Calculated properties

When Ba2Sr3LaCa6 (I4mm) is calculated with PBEsol, the transverse acoustic velocity v_T in polycrystalline form is 1.657 km/s and the θ_D from elastic constants is 154.2 K. When CrB3 (R-3m, No. 166) is calculated with HSE06, the DOS near E_F (about ±0.2 eV) is 0.048 states/eV per atom. When V2DyRb3O8 (P-3m1, No. 164) is calculated with r²SCAN, the conduction-band effective mass parallel to the ab plane is 1.3 m₀ and the conduction-band effective mass along c is 3.1 m₀. We ran r²SCAN on Hg2P2O7·2H2O (P-1) and found that its electron effective mass m_e* at 20° from the (001) normal is 0.48 m₀, its m_e* (22° from [1−11]) is 0.53 m₀ and its m_e* (16° from [110]) is 0.58 m₀. When P-3m1 MgO2H2(0001) on P63mc BeO(0001)A is calculated with r²SCAN+rVV10, the work of separation (WoS) is 0.664 J m⁻², the shortest nearest-neighbour distance across the interface is 1.83 Å and the interfacial dipole energy is -1.51 eV. When CdBaPF (P4/nmm, No. 129) (evaluated at temperature T = 300 K) is calculated with r²SCAN, the phonon frequency at 50% of cumulative κ_lat (grain size 100 nm) is 59 1/cm and the phonon frequency at 90% of cumulative κ_lat (grain size 100 nm) is 117 1/cm. We ran GFN1-xTB (tight binding) on MoTiNbS6 (P3m1, No. 156) ((0001)-plane biaxial strain: +1%) (remark: doubtful: it relaxed to a cell whose proportions differ from the given one's by over 8%) and found that its DOS near E_F (about ±0.2 eV) is 0.720 states/eV per atom, its strain energy is 2.000 meV/atom and its average in-plane normal stress (+ tensile, − compressive) is 1.642 GPa. When Si–Y–Ta–O–N glass (22.7 at.% Si, 7.3 at.% Y, 4.9 at.% Ta, 57.9 at.% O and 7.2 at.% N) is calculated with r²SCAN (remark: a learned potential made the glass), the formation energy per atom is -2.837 eV/atom. We ran r²SCAN with spin–orbit coupling on holes in the valence band of CrYLaN4 (P21/m, No. 11) and found that its thermoelectric power (TEP) at 300 K with doping of 1e+18 per cubic centimetre is 612 uV/K, its thermoelectric power (TEP) at 300 K with doping of 1e+19 per cubic centimetre is 414 uV/K, its thermoelectric power (TEP) at 300 K with doping of 1e+20 per cubic centimetre is 221 uV/K and its thermoelectric power (TEP) at 300 K with doping of 1e+21 per cubic centimetre is 67 uV/K. When CuSe4S2Br2 (P-1, No. 2) is calculated with r²SCAN+rVV10 shifted to the HSE06 gap, the calculated absorption edge offset above E_g is 0.07 eV, the direct absorption edge (α = 10 μm⁻¹) is 1.45 eV, the direct optical absorption coefficient α at λ = 589 nm is 6.7 per μm and the maximum theoretical PV efficiency for a 0.5-micrometer-thick absorber (direct absorption only) is 30.8 %. We ran r²SCAN on Cr3GaN2 (Cmcm, No. 63) and found that its d ln M/d ln V is 0.82 and its bulk modulus of elasticity is 174 GPa. When C24H16O4 (C2, No. 5) is calculated with r²SCAN+rVV10, the effective hole mass along a direction 6° from the a axis is 23 m₀. We ran r²SCAN on Bi12SnO20 (I23) (remark: signs depend on the cell's orientation) and found that its NLO coefficient d14 is -3.08 pm/V. When Al5Ir2Sr (Immm, No. 71) is calculated with r²SCAN, the K_0 is 65 GPa. We ran r²SCAN+U+rVV10 on CuKCsCl4 (P21/m, No. 11) and found that its average spin moment per Cu atom including induced moments is 1 μ_B. We ran rVV10 on a two-dimensional crystal of PtSnTaS6 (Cm, No. 8) (2L) and found that its cleaving energy is 0.4 J m⁻². We ran HSE06 on BaSr5Sn2Te8 (Amm2) and found that its ΔE_f is -1.5 eV/atom. When CdCe2Rb2Se6 (C2/m, No. 12) is calculated with r²SCAN+rVV10, the energy above the hull (EAH) is 79 meV/atom, the energy of cohesion is 4.07 eV/atom and the volumetric mass density is 4.76 g/cc. When a (010) slab of ZrCaO3 (with a thickness of about 10 Å, orientation given in the ordered crystal's own axes) is calculated with HISS, the calculated band gap E_g is 3.3 eV. When BiTlP2S6 (P21, No. 4) is calculated with r²SCAN, the average on-site force constant of Tl is 20 N/m, the average on-site force constant of Bi is 78 N/m, the average on-site force constant of P is 369 N/m and the average on-site force constant of S is 140 N/m. When Ba4P2Se (I41/amd, No. 141) is calculated with HSE06, the calculated band gap E_g is 1.4 eV. We ran HSE03+SOC on BaLa (P-3m1) and found that its elastic stiffness c33 is 32.50 GPa, its elastic stiffness c44 is 4.89 GPa, its Poisson's ratio ν_H in the Hill approximation is 0.293, its isotropic aggregate V_P is 2.297 km/s, its transverse acoustic velocity v_T in polycrystalline form is 1.244 km/s and its θ_D from elastic constants is 112.3 K. We ran HSE06 on AgGdSi (P-62m, No. 189) and found that its calculated band gap E_g is 0.0 eV. We ran r²SCAN+rVV10 on Mg2Ra3As4 (C2/m, No. 12) and found that its ΔE_f is -1.1 eV/atom. When AmK2Te3O12 (R-3m, No. 166) is calculated with HSE06, the calculated band gap E_g is 3.2 eV. We ran r²SCAN on NaFeAlH6 (P312) and found that its G is 28.2 GPa, its Young's modulus is 71.5 GPa, its Poisson's ratio is 0.27, its volumetric mass density is 2.32 g/cc, its bulk modulus of elasticity is 44.5 GPa and its universal anisotropic index is 3.1. We ran r²SCAN with spin–orbit coupling on holes in the valence band of FeMg2BaH8 (P-3m1, No. 164) (remark: The holes are so heavy that they may hop rather than move in bands, which the calculation assumes) and found that its thermoelectric power (TEP) at 300 K with doping of 1e+18 per cubic centimetre is 791 uV/K, its thermoelectric power (TEP) at 300 K with doping of 1e+19 per cubic centimetre is 593 uV/K, its thermoelectric power (TEP) at 300 K with doping of 1e+20 per cubic centimetre is 394 uV/K and its thermoelectric power (TEP) at 300 K with doping of 1e+21 per cubic centimetre is 195 uV/K. We ran r²SCAN+rVV10 shifted to the HSE06 gap on Ca2PdCl8 (C2/m) and found that its refractive index at 589 nm in a direction 23° from the a axis is 2.24, its real part of the refractive index for E ∥ b at 589 nm is 2.46 and its principal refractive index at 589 nm (axis inclined 26° to c) is 2.87. We ran r²SCAN+rVV10 on Pr3Au3Sb4 (I-43d) and found that its ΔE_f is -1.0 eV/atom. When Mo5W6V (Immm, No. 71) is calculated with r²SCAN, the elastic modulus c44 is 124 GPa, the elastic modulus c55 is 169 GPa and the elastic modulus c66 is 124 GPa. When the GaSb/AlAs0.1875Sb0.8125 interface on InAs(001) is calculated with HSE06 with spin–orbit coupling, the conduction band discontinuity ΔE_c (positive if higher in AlAs0.1875Sb0.8125) is 0.298 eV, the valence band discontinuity ΔE_v (positive if higher in GaSb) is 0.563 eV, the calculated E_g(GaSb) is 0.610 eV and the calculated E_g(AlAs0.1875Sb0.8125) is 1.472 eV. When O hopping between interstitial positions in hexagonal BN (q = -2) is calculated with r²SCAN, the barrier to migration along the (0 0 1) plane is 0.25 eV.